DFT results

Within DFT (PBE), N₃Nb₂Zr in P6̄2m is found to have a unit-cell volume (12 atoms) of 133.7 Å³ and a volume per atom of 11.14 Å³.
Within DFT (r2SCAN), NSr₂ in R3̄m is found to have a unit-cell volume (hexagonal axes) of 269.1 Å³ and a number of atoms in the cell of 9.
BeZn3S4 in P-43m was studied in SevenNet-0 (machine-learned potential), where its unit-cell volume equals 149.1 Å³ and its number of formula units Z equals 1.
Within DFT (r2SCAN), SrPdGa in P21/c is found to have a unit-cell volume (12 atoms) of 285.0 Å³ and a volume per atom of 23.75 Å³.
Al₂C₄Hf₃Ti₃ in P3̄m1 was studied in rev-vdW-DF2, where its unit-cell volume equals 167.8 Å³ and its number of atoms in the cell equals 12.
Within r2SCAN+SOC, IrPt3 in P4/mmm is found to have a unit-cell volume of 60.17 Å³ and a number of formula units Z of 1.
Within hybrid DFT (HSE06), ordered Mg₃In₀.₅Al₀.₅ in Amm2 is found to have a unit-cell volume of 351.0 Å³ and a number of atoms in the cell of 16.
Within DFT (PBEsol), ZrPt5Zn4 in P4/mmm is found to have a unit-cell volume (Z = 1) of 146.3 Å³ and a volume per atom of 14.63 Å³.
Tl2PtBr2Cl4 in I4/mmm was studied in WC, where its unit-cell volume equals 460.5 Å³, its number of formula units Z equals 2 and its volume per atom equals 25.58 Å³.
Within DFT (PBE), MoNRu in I4̄m2 is found to have a unit-cell volume (12 atoms) of 143.1 Å³.
pyrite-type PdSe₂ was studied in DFT (PBEsol), where its unit-cell volume (12 atoms) equals 232.7 Å³.
Cu2PbP2Cl2 in Fmm2 was studied in PBE+D3(BJ), where its unit-cell volume (28 atoms) equals 617.0 Å³ and its volume per atom equals 22.04 Å³.
Within DFT (r2SCAN), La2Pd3Zn4Sn in P-4m2 is found to have a unit-cell volume of 201.1 Å³ and a number of atoms in the cell of 10.
LaPt₅ in P6/mmm was studied in MACE-MPA-0 (machine-learned potential), where its unit-cell volume equals 114.5 Å³ and its number of atoms in the cell equals 6.
Cu₂LaPt₃ in Cmmm was studied in hybrid DFT (HSE06), where its unit-cell volume (12 atoms) equals 210.0 Å³.
Ba₂CuO₆Sb₂ in I4/mmm was studied in DFT (PBE), where its unit-cell volume equals 367.7 Å³ and its number of formula units Z equals 2.